Simulation summary

| crystal | symmetry | case | measured | theory | result |
|---|---|---|---|---|---|
| tetragonal Al3 Cu1 P2 Se2 | P-4m2 | - | - | PET-OMAD-S (machine-learned potential) | frequency of the lowest Γ-point optical mode (negative values denote imaginary frequencies) 67.21 1/cm; mean linear thermal expansivity at 300 K 5.375 ppm/°C; mean Gruneisen parameter ⟨γ⟩ (300 K) 0.711; C_p at 300 K 175.44 J/(mol K); entropy S at T = 298.15 K 219.28 J/(mol K) |
| tetragonal Pt1 Ti2 | I4/mmm | - | - | PET-OMAD-S (machine-learned potential) | frequency of the lowest Γ-point optical mode (negative values denote imaginary frequencies) 152.4 1/cm; mean linear thermal expansivity at 300 K 11.72 ppm/°C; mean Gruneisen parameter ⟨γ⟩ (300 K) 2.204; C_p at 300 K 71.10 J/(mol K); entropy S at T = 298.15 K 98.70 J/(mol K) |
| monoclinic ordered GaP0.25As0.75 | Pm | - | - | r2SCAN | frequency of the lowest Γ-point optical mode (negative values denote imaginary frequencies) 64.71 1/cm; mean linear thermal expansivity at 300 K 6.082 ppm/°C; mean Gruneisen parameter ⟨γ⟩ (300 K) 0.812; C_p at 300 K 45.88 J/(mol K); entropy S at T = 298.15 K 60.40 J/(mol K) |
| MoAs2 | C2/m | at 20 GPa | - | PET-OMAD-S (machine-learned potential) | frequency of the lowest Γ-point optical mode (negative values denote imaginary frequencies) 161.8 1/cm; mean linear thermal expansivity at 300 K 5.638 ppm/°C; mean Gruneisen parameter ⟨γ⟩ (300 K) 1.612; C_p at 300 K 67.89 J/(mol K); entropy S at T = 298.15 K 76.23 J/(mol K) |
| rhombohedral barium titanate (BaTiO3) | R3m | P = 8 GPa | BaTiO3 (P4mm) at ambient pressure: linear thermal expansion coefficient = 10.2 10⁻⁶/K (ceramic, 296 K), linear thermal expansion coefficient = 15.7 10⁻⁶/K (single crystal, in the basal plane, 277 to 293 K), linear thermal expansion coefficient = 6.2 10⁻⁶/K (single crystal, along c, 277 to 293 K), heat capacity = 24.49 cal/(mol K) (298 K); BaTiO3 (tetragonal perovskite, P4mm) at ambient pressure: Grüneisen parameter = 1 (293 K) | PBEsol | frequency of the lowest Γ-point optical mode (negative values denote imaginary frequencies) 68.74 1/cm; mean linear thermal expansivity at 300 K 3.140 ppm/°C; α_⊥c(300 K) 5.005 ppm/°C; linear thermal expansion coefficient parallel to the c axis at 300 K -0.592 ppm/°C; mean Gruneisen parameter ⟨γ⟩ (300 K) 0.664; C_p at 300 K 100.20 J/(mol K) |
| CdY2Ag | Fm-3m | - | - | PBEsol | frequency of the lowest Γ-point optical mode (negative values denote imaginary frequencies) 64.32 1/cm; mean linear thermal expansivity at 300 K 12.73 ppm/°C; mean Gruneisen parameter ⟨γ⟩ (300 K) 1.526; C_p at 300 K 102.16 J/(mol K); entropy S at T = 298.15 K 189.72 J/(mol K) |
| Al6PAs4Sb | Pmm2 | - | - | r2SCAN | frequency of the lowest Γ-point optical mode (negative values denote imaginary frequencies) 59.12 1/cm; mean linear thermal expansivity at 300 K 3.750 ppm/°C; mean Gruneisen parameter ⟨γ⟩ (300 K) 0.541; C_p at 300 K 262.8 J/(mol K); entropy S at T = 298.15 K 326.9 J/(mol K) |
| orthorhombic Ge3 O8 Pb1 | Cmmm | - | - | r2SCAN | frequency of the lowest Γ-point optical mode (negative values denote imaginary frequencies) 102.1 1/cm; mean linear thermal expansivity at 300 K 5.453 ppm/°C; mean Gruneisen parameter ⟨γ⟩ (300 K) 1.198; C_p at 300 K 217.2 J/(mol K); entropy S at T = 298.15 K 195.2 J/(mol K) |